Simulation summary

Tb₂BaS₄ [Pnma], Dy substituting for Tb (DyTb), Wyckoff 4c, x = 0.08, y = 0.25, z = 0.9, in the chemical potential limit that most favors the defect; r2SCAN+rVV10 with HSE06 band edges; formation energy E_f of the defect with charge +2 for a Fermi level at the top of the valence band 0.64 eV; formation energy E_f of the defect with charge 0 for a Fermi level at the top of the valence band 0.01 eV
ZnMgBiO₄ [Imma]; DFT (r2SCAN); average volume of bismuth atoms by Bader partitioning 14.7 Å³; average volume of magnesium atoms by Bader partitioning 4.7 Å³; average volume of zinc atoms by Bader partitioning 11.8 Å³; average volume of oxygen atoms by Bader partitioning 14.4 Å³
Pd₄Mo [I4/m], (001) biaxial strain, ε = +3%; MACE-MPA-0 (machine-learned potential); V/N 16 Å³ per atom
amorphous Si68B22P10 oxide; r2SCAN with HSE06's shift (remark: a learned potential made the glass); calculated Tauc gap 8.04 eV; n (λ = 633 nm) 1.458
Ca2LaY [P4mm]; hybrid DFT (HSE06) (remark: without LO-TO splitting); ω_max(Γ) 159 cm-1
Pd2Cd5Cu [Cmmm], on the lattice of Pd2Cd5Au; DFT (r2SCAN) (remark: without LO-TO splitting); ω_max(Γ) 170 cm-1
CBrN [Pmmn], on the lattice of CClN; rVV10; average distance from each atom to its closest neighbor 1.378 angstrom; average first-shell bond length around the Br site 1.800 angstrom
YNi4Al [Cmmm]; DFT (r2SCAN); lowest q = 0 optical phonon frequency ν_opt (minus sign if imaginary) 116.3 cm-1
Pd₆FeSb [P4/mmm]; DFT (r2SCAN); D(EF) with spin-orbit interaction 0.38 per eV per atom
Zr2WTiTe8 [C2/m], -1.5% biaxial strain in the (100) plane; r2SCAN+rVV10; longest Zr–X distance (X = first-shell neighbor) 2.881 angstrom; (100) out-of-plane strain 1.125 %
amorphous La₂O₃-TiO₂-SiO₂ (29.8 mol% SiO₂ and 24.2 mol% La₂O₃, balance TiO₂); r2SCAN+rVV10 (remark: a learned potential made the glass; this method failed its lab check; its conductivities tend to be low); κAF(300 K) 0.744 W m⁻¹ K⁻¹; thermal diffusivity α at 300 K 0.336 mm²/s
Al₂Se₃ [Cc], holes; HSE06 with spin–orbit coupling; S (300 K, doping 1e+18 cm⁻³) 608 μV/K; S (300 K, doping 1e+19 cm⁻³) 410 μV/K; S (300 K, doping 1e+20 cm⁻³) 218 μV/K; S (300 K, doping 1e+21 cm⁻³) 66 μV/K
CdBeTe2 [Cm]; r2SCAN+rVV10; calculated volume deformation potential of the minimum direct band gap -3.37 eV; bulk modulus of elasticity 50.1 GPa
ZnCu₃LiSi₂S₇ [Cc]; DFT (r2SCAN); calculated band gap 0.8 eV
delafossite YCuO2 [R-3m], Zr on Y's site; r2SCAN with HSE06 band edges; E_ZPL (hole capture, initial charge -1) 2.69 eV; relaxation energy for hole capture in charge state -1 0.72 eV; average phonon energy ⟨ħω⟩ for hole trapping at a defect of charge -1 53 meV; S (Huang–Rhys, lower bound) for h⁺ capture at q = -1 13.6; ΔEb (classical, nonradiative hole capture, q = -1) 1.34 eV; peak emission energy Eem for hole capture at charge -1 (if radiative) 1.97 eV
Fm-3m Pt(100) on F-43m NbFeSb(100); r2SCAN+rVV10; shortest interfacial contact distance 2.38 angstrom; interface dipole (ID) 2.07 eV
AlIrRuSc [F4̄3m]; DFT (r2SCAN); formation energy -0.9 eV atom⁻¹
TcMo₂Se₄ [P1̄]; DFT (r2SCAN); average volume of molybdenum atoms by Bader partitioning 13.5 Å³; average volume of technetium atoms by Bader partitioning 14.4 Å³; average volume of selenium atoms by Bader partitioning 28.2 Å³
VKCl₅ [Imm2]; r2SCAN+U+rVV10; magnetic moment at the V site 0.93 μ_B
TiULaO₆ [P3̄1c]; hybrid DFT (HSE06); calculated band gap 3.3 eV
Pb₄SrBaTe₆ [C2/m], -2.4% uniaxial deformation along [010]; PET-OMAD-S (machine-learned potential); strain energy 2.178 meV/atom; stress along the uniaxial loading direction (positive for tension) -0.777 GPa
Ta₃PrO₉ [P2₁/m]; DFT (r2SCAN) (remark: 4f levels left out); energy above hull (E_hull) 0.0 meV/atom; calculated density 8.13 g/cm^3; formation enthalpy with spin-orbit coupling -3.268 eV atom⁻¹
Ag₄Ba₄Si₂Te₉ [Pbam]; r2SCAN+rVV10; pressure coefficient of the band gap dE_g/dP 5.9 meV/GPa; calculated ∂Eg/∂(ln V) -0.23 eV; calculated volume deformation potential of the minimum direct band gap 0.20 eV; bulk modulus of elasticity 39.0 GPa
(111)-oriented MgCu4Sn-type Ni₄MgLa surface, top layer Mg, then 3 Ni; DFT (r2SCAN); work function 3.2 eV